Rh3Sn2Bi (P6/mmm, #191) by r2SCAN meta-GGA → bulk modulus 142 GPa
Ru3Ge2 (P-3m1, #164) by DFT (PBEsol) → bulk modulus 212 GPa
Ga2I3Br (C2, #5) by PET-OMat-S+D3(BJ) (machine-learned potential) → bulk modulus 10 GPa
Cu2(SeO3)2·H2O (P2_1/c, #14) by r2SCAN meta-GGA → bulk modulus 46 GPa
CsCl-type LaIn (Pm-3m, #221) by r2SCAN meta-GGA → bulk modulus 52 GPa
C6H4N2O7 (P21) by r²SCAN+rVV10 → bulk modulus 21 GPa
Mg3VO4 (I4/mmm, #139) by r²SCAN+U → bulk modulus 172 GPa
Sr2MgF6 (I4/mmm) by r2SCAN meta-GGA → bulk modulus 72 GPa
Pd3Cu2Au4 (C2/m, #12) by r2SCAN meta-GGA → bulk modulus 165 GPa
CoSi3P3 (P21) by r2SCAN meta-GGA → bulk modulus 127 GPa
MgAg3Zn3 (P6_3/m, #176) by r2SCAN meta-GGA → bulk modulus 92 GPa
Al2AsP (P-4m2, #115) by r2SCAN meta-GGA → bulk modulus 83 GPa
Sc6MoAs2 (P-62m) by r2SCAN meta-GGA → bulk modulus 85 GPa
Sc4MgRh5 (P4/mmm, #123) by r2SCAN meta-GGA → bulk modulus 144 GPa
CaY5Mg6 (Immm) by r2SCAN meta-GGA → bulk modulus 41 GPa
Sr5YTe6 (C2/m) by r²SCAN+rVV10 → bulk modulus 41 GPa